Measured properties

| formula | heat of fusion [eV/atom], measured |
|---|---|
| Cl (Cl2 molecular) | 0.033 |